With PBEsol+DMFT, we obtain for GaNi4Sc (Cmmm) a maximum dynamically screened moment of a d shell in the paramagnetic state of 0.079 Bohr magnetons, a highest instantaneous on-site magnetic moment of the d electrons of 1.009 Bohr magnetons and a quasiparticle mass enhancement of 1.351.
With PBEsol+DMFT, we obtain for Cu3RuTi4 (P4mm) a maximum dynamically screened moment of a d shell in the paramagnetic state of 0.192 Bohr magnetons, a highest instantaneous on-site magnetic moment of the d electrons of 1.678 Bohr magnetons and a quasiparticle mass enhancement of 1.161.
Calculations on hexagonal CrSi2 with PBEsol+DMFT yield a maximum dynamically screened moment of a d shell in the paramagnetic state of 0.078 Bohr magnetons and a highest instantaneous on-site magnetic moment of the d electrons of 1.808 Bohr magnetons.
With PBEsol+DMFT, we obtain for MnPt4Pd3 (I4/mmm) a maximum dynamically screened moment of a d shell in the paramagnetic state of 3.962 Bohr magnetons and a highest instantaneous on-site magnetic moment of the d electrons of 4.070 Bohr magnetons.
With PBEsol+DMFT, we obtain for Ag5Cr (C2/m) a maximum dynamically screened moment of a d shell in the paramagnetic state of 4.598 Bohr magnetons and a highest instantaneous on-site magnetic moment of the d electrons of 4.644 Bohr magnetons.
Calculations on orthorhombic MoO3Sr (under +2.25% shear between [100] and [001]) with PBEsol+DMFT yield a maximum dynamically screened moment of a d shell in the paramagnetic state of 0.499 Bohr magnetons, a highest instantaneous on-site magnetic moment of the d electrons of 1.768 Bohr magnetons and a quasiparticle mass enhancement of 1.528.
With PBEsol+DMFT, we obtain for Te2Ti (P63/mmc) a maximum dynamically screened moment of a d shell in the paramagnetic state of 0.107 Bohr magnetons, a highest instantaneous on-site magnetic moment of the d electrons of 1.524 Bohr magnetons and a quasiparticle mass enhancement of 1.126.
With PBEsol+DMFT, we obtain for TeTi7 (Fm-3m) (in the Zr7Te lattice) a maximum dynamically screened moment of a d shell in the paramagnetic state of 0.660 Bohr magnetons, a highest instantaneous on-site magnetic moment of the d electrons of 1.795 Bohr magnetons and a quasiparticle mass enhancement of 1.440.